## B35 CoSn, dilute Mn impurity
r²SCAN results
remark: it replaces Co; with a chemical potential of 0.0 eV for the replaced atom
heat of solution with respect to the pure elemental solute: -0.26 eV

## SrB2C2 in I4/mcm, no. 140
r²SCAN results
electron band mass: 0.82 m₀

## barium hafnium sulfide (Ba6Hf5S16) in I4/mmm, no. 139
r2SCAN+SOC results
remark: The undoped crystal's own electrons and holes change the coefficient by 10 μV/K or more up to 10¹⁹ per cm³ at 900 K, and the second set's often at heavier doping and lower temperature too. Those values, of which some even have their sign reversed, hang on the gap, and on giving electrons and holes the same relaxation time. r2SCAN usually makes a gap too narrow. HSE06 gives these bands a gap of 1.32 eV
intrinsic Seebeck coefficient along the a axis at 600 K: -514 μV K⁻¹
intrinsic Seebeck coefficient along the a axis at 900 K: -344 μV K⁻¹

## indium tin bromide (InSn2Br5) in I4/mcm, no. 140, n-type carriers
r2SCAN+SOC results
peak relaxation-time-normalized power factor at 300 K: 7.5 ×10¹⁰ W/(m K² s)
peak relaxation-time-normalized power factor at 600 K: 15 ×10¹⁰ W/(m K² s)
peak relaxation-time-normalized power factor at 900 K: 28 ×10¹⁰ W/(m K² s)

## β-BaHfP2O8
HSE06+BSE results
binding energy of the first direct exciton: 1.253 eV
EX (lowest bright state): 5.491 eV
RI at 589 nm (incl. excitons): 1.740

## Sc-Au-Al compound Sc2AuAl3 in Pmm2, no. 25
r²SCAN results
atomic volume: 18 Å^3/atom

## TiN2O6F2 in P-3, no. 147
HSE06+D3 results
atomic volume: 11 Å^3/atom

## thallium cadmium manganese chloride (Tl3CdMn2Cl9) in P-3m1, no. 164
r2SCAN+U+rVV10 shifted to the HSE06 gap results
zero-frequency electronic refractive index: 1.96
optical dielectric constant: 3.84
index of refraction n for 589 nm light: 2.01
static electronic birefringence: 0.000
optical birefringence at 589 nm: 0.000
Abbe no.: 28

## cesium bismuth oxide (Cs3BiO3) in P2_13, no. 198
r2SCAN+rVV10 results
energy above the ground-state hull: 0.0 meV atom⁻¹
E_coh per atom: 3.46 eV/atom
crystal density: 5.73 g/cm^3
heat of formation with spin-orbit effects included: -1.505 eV/atom

## Ra(OH)At·4H2O in P-1, no. 2
r2SCAN+rVV10 results
energy above the ground-state hull: 0.0 meV atom⁻¹
crystal density: 4.27 g/cm^3
heat of formation with spin-orbit effects included: -1.281 eV/atom

## Cs2BaP2O7 in P2_1/c, no. 14
r²SCAN results
per-atom electron population of the occupied O(2p) states: 5.1
centroid of the occupied O 2p PDOS (E_VBM = 0): -2.26 eV

## barium oxide (BaO4) in C2/c, no. 15
SevenNet-l3i5 (machine-learned potential) results
remark: doubtful: it relaxed to a cell whose proportions differ from the given one's by over 8%
atomic volume: 15 Å^3/atom